Computed values

DFT-r2SCAN run on CmClF2 (Cmcm) finished: effective density of valence states at 300 K = 2.7e+20 per cm³, distance to the next valence band of its spin = 0.03 eV, distance to the valence top of the other spin = 0.25 eV
r2SCAN with HSE06 band edges run on B-Ta2O5, platinum-on-tantalum substitution (Pt_Ta) finished: transition level above valence band (0/-1) = 1.54 eV, transition level below conduction band (0/-1) = 3.15 eV, transition level above valence band (-1/-2) = 3.69 eV, transition level below conduction band (-1/-2) = 1.00 eV
DFT-HSE06 run on bixbyite Y2O3, interstitial manganese (Mn_i) finished: transition level above valence band (+3/+2) = 1.45 eV, transition level below conduction band (+3/+2) = 4.20 eV, transition level above valence band (+2/+1) = 4.31 eV, transition level below conduction band (+2/+1) = 1.34 eV
DFT-r2SCAN run on In4GaSn5 (Cmmm) finished: wavelength (dip in reflectance) = 670 nm, reflectance (dip in reflectance) = 85 %
r2SCAN+rVV10 with HSE06 band edges run on monolayer SnS stacked on monolayer MoTeSe (remark: this method failed a lab check: barrier for holes) finished: hole barrier from the lower sheet into the upper = -0.537 eV
r2SCAN+U and HSE06 run on CaNi3(CO3)4 (R32) (remark: signs depend on the cell's orientation) finished: piezoelectric strain coefficient (d11) = 5.2 pC/N, piezoelectric strain coefficient (d14) = -10.3 pC/N
DFT-r2SCAN run on Ce2Ni5C3 (P4/mbm) finished: electrons per atom (filled shells, Ce 5d) = 2.2, band centre from the Fermi level (filled shells, Ce 5d) = -2.94 eV, electrons per atom (filled shells, Ce 4f) = 1.2, band centre from the Fermi level (filled shells, Ce 4f) = -0.49 eV, electrons per atom (filled shells, Ni 3d) = 8.7, band centre from the Fermi level (filled shells, Ni 3d) = -2.30 eV
r2SCAN+U run on YFeF5 (C2/c) finished: mean phonon frequency (Y) = 199 cm-1, mean phonon frequency (Fe) = 223 cm-1, mean phonon frequency (F) = 264 cm-1